First-principles data

[HSE06 + spin-orbit coupling] Bi2Te2S in P21/m: equilibrium electron-hole pair density of the undoped crystal at room temperature = 6.2e+17 per cm³, equilibrium electron-hole pair density of the undoped crystal at 600 K = 1.2e+19 per cm³, equilibrium electron-hole pair density of the undoped crystal at 900 K = 4.8e+19 per cm³